DFT results

* Hg₃AlCl₄ (No. 2): r2SCAN+D4 total magnetic moment per formula unit 0.00 μB
* (BCl3)(BI3) (P-6): r2SCAN+rVV10 total magnetic moment 0.00 μB per formula unit
* neodymium hafnium oxide pyrochlore: r²SCAN (remark: 4f moments left out) magnetic moment 0.00 μB per formula unit
* Hf$_{2}$ON$_{2}$ (Iba2): r²SCAN net magnetic moment 0.00 μB/formula unit
* C18H19I2FeN6O3S2 (Cc): LDA (remark: another spin order may be lower) total spin moment 5.00 μB/formula unit
* ZrZnAl (Imma): r²SCAN (remark: the magnetic order is undecided) total magnetic moment 0.00 μB/formula unit
* SrSnS$_{3}$ (Pnma): r2SCAN+rVV10 magnetic moment 0.00 μB/formula unit
* Sc$_{4}$CoIr$_{2}$Zn (R$\bar{3}$m): r²SCAN total magnetic moment 0.00 μB per formula unit
* KU2Te6 (Immm): PBEsol+SOC (remark: another spin order may be lower) magnetic moment 3.12 μB per formula unit
* MgZr(BO$_{3}$)$_{2}$ (R$\bar{3}$): r²SCAN magnetic moment per formula unit 0.00 μB
* Ta$_{3}$Sb$_{4}$ (I$\bar{4}$3d): r2SCAN+rVV10 magnetic moment 0.00 μB per formula unit
* ScHf (R$\bar{3}$m): r²SCAN net moment per formula unit 0.00 μB
* Ca$_{2}$FeSbO$_{6}$ (P2$_{1}$/c): r²SCAN total magnetic moment per formula unit 0.00 μB
* NiAs-type PtSn (P6$_{3}$/mmc): r²SCAN magnetic moment 0.00 μB/formula unit
* BiCuTe$_{2}$ (P3m1): r2SCAN+rVV10 total magnetic moment per formula unit 0.00 μB
* Zr$_{2}$Sb$_{2}$S$_{7}$ (C2/m): r2SCAN+rVV10 total magnetic moment per formula unit 0.00 μB